Simulation summary

SnPb3 (I-42d, no. 122) by HSE06 hybrid DFT → cell volume V (16 atoms) 495.4 Å³
SnMgGe2N4 (Cm, no. 8) by PET-MAD-S 1.6 (machine-learned potential) → conventional cell volume 213.4 Å³, number of formula units Z 2
Mg2Hg2Te3Se (Cm, no. 8) by r2SCAN meta-GGA → unit cell volume 522.8 Å³, number of formula units Z 2
HfMoP (P-62m, no. 189) by PET-MAD-S 1.6 (machine-learned potential) → cell volume V 141.2 Å³, number of formula units Z 3
Tl2HSCl (P4mm, no. 99) by DFT-LDA → unit cell volume (Z = 1) 109.2 Å³, volume per atom 21.83 Å³
Fe2Co4NiPtB4 (Amm2) by HISS → unit cell volume (24 atoms) 229.5 Å³, volume per atom 9.562 Å³
SrCl2 (strontium chloride) (P6_3/mmc, no. 194) by HSE06 hybrid DFT → unit cell volume (6 atoms) 153.4 Å³
Y2Sc2GaN5 (R3m, no. 160) by DFT (PBEsol) → cell volume V (hexagonal axes, 30 atoms) 361.5 Å³
GaAl2P3 (Cmc2_1, no. 36) by DFT-LDA → cell volume V 479.7 Å³, number of formula units Z 4, volume per atom 19.99 Å³
K2Se2S (Cmc2_1, no. 36) by r²SCAN+rVV10 → cell volume V 584.4 Å³, number of formula units Z 4
Sc6TaNbO14 (C2) by DFT (PBE) → cell volume V (44 atoms) 526.0 Å³, volume per atom 11.96 Å³
AuZn5 (P-62m, no. 189) by WC → cell volume V 82.38 Å³, number of formula units Z 1
Gd2BiO2 (I4/mmm) by r2SCAN meta-GGA → volume of the unit cell (Z = 2) 208.4 Å³, volume per atom 20.84 Å³
LaYAsSe (R3m, no. 160) by r²SCAN+rVV10 → cell volume (hexagonal axes) 316.2 Å³, number of formula units Z 3
AlAsSe3 (C2/m, no. 12) by HSE06+D3(BJ) → unit-cell volume 494.1 Å³, number of atoms in the cell 20, volume per atom 24.71 Å³
KSnAsS5 (Pbam, no. 55) by r²SCAN+rVV10 → volume of the unit cell (32 atoms) 833.9 Å³, volume per atom 26.06 Å³
chalcopyrite silver gallium sulfide (I-42d, no. 122) by HSE06 hybrid DFT → volume of the conventional unit cell 347.6 Å³, number of atoms in the cell 16, volume per atom 21.73 Å³
MgPb3SnSe5 (R3m) by DFT (PBEsol) → cell volume (hexagonal axes, 30 atoms) 792.1 Å³
MnCo4Ge6 (P-3m1, no. 164) by r2SCAN meta-GGA → cell volume V 153.7 Å³, number of formula units Z 1, volume per atom 13.97 Å³
Th3Mo2Os5 (P-6m2, no. 187) by r2SCAN meta-GGA → conventional cell volume (30 atoms) 574.8 Å³
BaSr3Ir2O9 (P-3m1, no. 164) by DFT (PBEsol) → conventional cell volume 229.3 Å³, number of formula units Z 1, volume per atom 15.28 Å³
NpCuSbO (P4/nmm) by DFT-LDA → unit-cell volume (8 atoms) 132.6 Å³, volume per atom 16.57 Å³
Ta4MoC4 (I4/m, no. 87) by r2SCAN meta-GGA → unit cell volume (18 atoms) 214.2 Å³
MgCu2GeSe4 (I-42m) by r2SCAN meta-GGA → unit cell volume (16 atoms) 361.8 Å³
Sn2GaTaO6 (P4/mmm, no. 123) by DFT (PBE) → conventional cell volume 128.1 Å³, number of atoms in the cell 10
Sr2Cu3Co2N3 (P4/nmm) by r2SCAN meta-GGA → unit-cell volume 296.4 Å³, number of formula units Z 2
NbRuAl (P-6m2, no. 187) by rMS-RPBEl → unit-cell volume 46.66 Å³, number of atoms in the cell 3
CrSiO3 (Fmmm, no. 69) by r²SCAN+U → volume of the unit cell (Z = 8) 509.6 Å³
LaSI (lanthanum sulfide iodide) (Pbca, no. 61) by r2SCAN meta-GGA → volume of the unit cell (Z = 8) 779.5 Å³, volume per atom 32.48 Å³
MgV4O4(PO4)4 (P-1, no. 2) by r²SCAN+U → conventional cell volume 325.1 Å³, number of formula units Z 1, volume per atom 11.21 Å³
KGdCuI5 (C2/c, no. 15) by r²SCAN+rVV10 → volume of the conventional unit cell (Z = 4) 1273 Å³, volume per atom 39.77 Å³
BaAg2SiSTe3 (Cm, no. 8) by DFT-LDA → unit cell volume 443.9 Å³, number of atoms in the cell 16